CuHg2GaTeS3 (space group Cm) | DFT-HSE06 | calculated E_gap 0.9 eV
CsK2Br3 (space group Immm), at 4 GPa | GW (G0W0 from HSE06) | calculated E_gap 7.4 eV
YSc2Si4 (space group Immm) | DFT-HSE06 | calculated E_gap 0.0 eV
Na2Mn2TiSe6 (space group C2/m) | DFT-HSE06 | calculated E_gap 0.6 eV
Mg2Pb2SnS5 (space group R3m) | r2SCAN+SOC | calculated E_gap 0.4 eV
L-Mg2NF, at 20 GPa | DFT-HSE06 | calculated E_gap 4.2 eV
EuSe2 (space group P4/nmm) | WC | calculated E_gap 0.0 eV
NbWTe4 (space group Cm) | r2SCAN+rVV10 | calculated E_gap 0.0 eV
SrH2PbO2Br2 (space group Cm), (010) surface, 4.0 Å film | TM | calculated E_gap 3.5 eV
Sr3Ga2N4 (space group Pnna) | DFT-HSE06 | calculated E_gap 2.8 eV
MgY2Ni4Si3 (space group P-4m2), (110)-plane biaxial strain: +1% | DFT-r2SCAN | calculated E_gap 0.0 eV
LiCuMg3S4 (space group R3m) | DFT-r2SCAN | calculated E_gap 2.2 eV
Cs4CuInGe2S8 (space group C2) | HSEsol | calculated E_gap 3.4 eV
ordered Rb0.5Na1.5AuSb (space group Pm) | DFT-HSE06 | calculated E_gap 0.8 eV
ordered K0.5Na0.5CaBr3 (space group R3) | mTASK | calculated E_gap 7.7 eV
Sr2ZnF6 (space group P21/c) | DFT-r2SCAN | calculated E_gap 6.1 eV
ordered CrS1.5Se0.5 (space group P3m1), at 2 GPa | r2SCANh | calculated E_gap 0.6 eV
Rb3CmO4 (space group P2/c) | DFT-r2SCAN | calculated E_gap 0.6 eV
In2GaNSb2 (space group P3m1), (11-20) facet, 8.2 Å thick layer | r2SCAN+D3(BJ)+SOC | calculated E_gap 0.3 eV
Rb2CuCl2F2 (space group I4/mmm) | r2SCAN+U | calculated E_gap 1.8 eV
Pb5Ge4Si3 (space group P3m1), in the unit cell of Sn5Ge4Si3 | DFT-HSE06 | calculated E_gap 0.0 eV
KAgO2 (space group C2/c) | r2SCANh | calculated E_gap 2.4 eV
InGa2P3 (space group C2/m) | DFT-HSE06 | calculated E_gap 1.2 eV
Cs2HgGeSe4 (space group I-4) | DFT-HSE06 | calculated E_gap 1.9 eV